Fm-3m LaH2(110) on Pm-3m ThRh3(110) by r2SCAN+rVV10 -> ideal work of separation 3.70 J/m^2, shortest nearest-neighbour distance across the interface 1.69 angstrom, Φ(LaH₂) − Φ(ThRh₃) -2.48 eV